Crystal, Space group, Case, Theory, Remark, Result
LaCeOs2P2O2, P4mm, -, DFT (r2SCAN), -, modulus of the Ce atomic spin moment with SO coupling 0.63 μB
BaTe4O9, "C2/c, #15", "O(i) center, at the defect's most favorable μ limit", r2SCAN with HSE06 band edges, further charges may be stable, formation energy (E_F = E_g/2) 1.13 eV
calcium indium silicide Ca4In3Si, "Pmm2, #25", -, DFT (r2SCAN), -, Ca 3d projected DOS at the Fermi level (states/eV per Ca atom) 0.35; In 5s projected DOS at the Fermi level (states/eV per In atom) 0.023; In 5p projected DOS at the Fermi level (states/eV per In atom) 0.66; Si 3p projected DOS at the Fermi level (states/eV per Si atom) 0.29
Ba4Te3Se, "Cmmm, #65", -, r2SCAN+rVV10, -, atomic volume 41.4 A^3/atom